Computed values

Cu6SnWSe8 (space group F-43m) by r2SCAN+SOC => cell volume 1440 Å³, number of atoms in the cell 64, volume per atom 22.49 Å³
MgInAlO4 (space group Imma) by MACE-MPA-0 (machine-learned potential) => cell volume 321.6 Å³, number of formula units Z 4
RbAsH2 (space group Imm2) by DFT (LDA) => cell volume (8 atoms) 171.6 Å³
NaFeP (space group P4/nmm) by PET-OMat-S (machine-learned potential) => cell volume 96.78 Å³, number of formula units Z 2
Na3Tl3CoO8 (space group R-3m) by DFT-r2SCAN => cell volume (hexagonal axes, Z = 3) 602.6 Å³
MgCd5 (space group P-62m) by DFT-r2SCAN => cell volume (6 atoms) 128.4 Å³
Ca2Sc2S5 (space group Cmcm) by r2SCAN+rVV10 => cell volume 766.4 Å³, number of atoms in the cell 36, volume per atom 21.29 Å³
Mn5Be2P (space group I4/mcm) by DFT-r2SCAN => cell volume (32 atoms) 374.7 Å³, volume per atom 11.71 Å³
Ga2Ti2O7 (space group P21/c) by DFT-r2SCAN => cell volume (22 atoms) 275.7 Å³
Cs3RbAuBr3 (space group Amm2) by BEEF-vdW => cell volume 815.0 Å³, number of formula units Z 2, volume per atom 50.94 Å³
Al2GaS3 (space group C2/m) by r2SCAN+D3(BJ) => cell volume 524.2 Å³, number of formula units Z 4, volume per atom 21.84 Å³
D022 niobium trialuminide by vdW-DF3-opt2 => cell volume (8 atoms) 126.6 Å³, volume per atom 15.83 Å³
YB3 (space group P4/mbm) by DFT-PBE => cell volume 186.1 Å³, number of formula units Z 4, volume per atom 11.63 Å³
SrLaAl (space group P21/m) by DFT-r2SCAN => cell volume (72 atoms) 2615 Å³
S4O11 (space group P1) by HSEsol => cell volume 749.7 Å³, number of formula units Z 3
Cu3In (space group P63/mmc) by DFT-PBEsol => cell volume (8 atoms) 109.6 Å³
NiCoIr2O6 (space group Pmn21) by r2SCAN+U => cell volume (Z = 8) 815.2 Å³
Na7H5O (space group Cmcm) by DFT-r2SCAN => cell volume 726.4 Å³, number of atoms in the cell 52, volume per atom 13.97 Å³
Cd6Se4TeS (space group C222) by DFT-PBEsol => cell volume (24 atoms) 685.0 Å³, volume per atom 28.54 Å³
KF (space group Fm-3m) by DFT-PBEsol => cell volume 150.4 Å³, number of formula units Z 4
potassium arsenide (space group Fm-3m) by r2SCAN+rVV10 => cell volume 510.1 Å³, number of formula units Z 4, volume per atom 31.88 Å³
Ga3Al2As2Sb3 (space group R3m) by DFT-PBE => cell volume (hexagonal axes) 820.1 Å³, number of atoms in the cell 30
CrTi3C2N2 (space group P3m1) by DFT-r2SCAN => cell volume (8 atoms) 77.47 Å³
Zr2Cu2Zn (space group P4/mbm) by DFT-r2SCAN => cell volume 169.0 Å³, number of formula units Z 2, volume per atom 16.90 Å³
1T-tin diselenide by PBE+D3(BJ) => cell volume (Z = 1) 76.70 Å³
chalcopyrite copper gallium diselenide (space group I-42d) by DFT-PBE => cell volume (16 atoms) 365.2 Å³
Sn2Te2Se (space group C2/m) by vdW-DF2 => cell volume (10 atoms) 346.6 Å³
Hf3SiO8 (space group C2/m) by DFT-PBEsol => cell volume 266.9 Å³, number of atoms in the cell 24
Sc4Mg3Ag3 (space group Amm2) by DFT-r2SCAN => cell volume (Z = 2) 434.0 Å³, volume per atom 21.70 Å³
Cr3Si-type Mo3Al by DFT-PBE => cell volume (8 atoms) 122.6 Å³, volume per atom 15.33 Å³
Hf2Pt2InSb (space group I-42d) by DFT-r2SCAN => cell volume (Z = 4) 510.0 Å³, volume per atom 21.25 Å³
Sc2Mg2Ti (space group I4/mmm) by DFT-r2SCAN => cell volume 223.4 Å³, number of atoms in the cell 10